Calculated properties

AgGaSiSe4 (I-4) was studied in r2SCAN+rVV10, where its Se 4p orbital occupancy per atom equals 4.5 and its VBM-referenced center of mass of the occupied Se 4p partial DOS equals -2.57 eV. V15Rh (Pm-3m) was studied in r²SCAN, where its V 3d orbital occupancy per atom equals 4.0, its occupied V 3d band centre relative to EF equals -1.39 eV, its Rh 4d orbital occupancy per atom equals 8.2 and its occupied Rh 4d band centre relative to EF equals -3.62 eV.